Simulation summary

Within PET-OMat-S (machine-learned potential), TiTa2CN2 in P3m1 is found to have a unit cell volume (6 atoms) of 65.03 Å³ and a volume per atom of 10.84 Å³.
Within DFT (PBEsol), GaAl2N3 in Immm is found to have a volume of the conventional unit cell (12 atoms) of 104.0 Å³ and a volume per atom of 8.669 Å³.
rhombohedral aluminium carbide was studied in AM05, where its unit cell volume (hexagonal axes, 21 atoms) equals 243.5 Å³.
Within DFT (PBE), Sr3SnHfTiO9 in Amm2 is found to have a unit-cell volume of 405.8 Å³ and a number of atoms in the cell of 30.
Within DFT (r2SCAN), YCl in R-3m is found to have a unit cell volume (hexagonal axes) of 345.7 Å³ and a number of atoms in the cell of 12.
Within SevenNet-l3i5 (machine-learned potential), HfNb3CN3 in P3m1 is found to have a unit-cell volume (Z = 1) of 91.17 Å³.
BeCdZn2Te4 in R3m was studied in DFT (PBEsol), where its volume of the conventional unit cell (hexagonal axes, 24 atoms) equals 669.8 Å³.
Within PBE+D3(BJ), TaW2MoS8 in P3m1 is found to have a unit cell volume of 212.4 Å³ and a number of atoms in the cell of 12.
Within HSE06+D3(BJ), SiTeS4 in P2/m is found to have a volume of the unit cell of 121.0 Å³ and a number of formula units Z of 1.
RuCoNiSi6 in I4mm was studied in SevenNet-0 (machine-learned potential), where its volume of the unit cell (Z = 2) equals 249.1 Å³.
Cu2ZnGe2 in P-3m1 was studied in DFT (r2SCAN), where its volume of the conventional unit cell equals 162.3 Å³ and its number of atoms in the cell equals 10.
Within r²SCAN+rVV10, Sc2Te3 in Fddd is found to have a volume of the conventional unit cell of 2376 Å³ and a number of formula units Z of 16.